{"formula": "Cl6F2Mn", "sg": "C2/m", "xc": "r2SCAN+rVV10", "n(Mn 3d) per atom summed over filled states": 4.9, "manganese 3d band centre (filled states only, Fermi level at zero) [eV]": -3.13, "n(Cl 3p) per atom summed over filled states": 4.9, "chlorine 3p band centre (filled states only, Fermi level at zero) [eV]": -2.63, "n(F 2p) per atom summed over filled states": 5.6, "fluorine 2p band centre (filled states only, Fermi level at zero) [eV]": -4.19}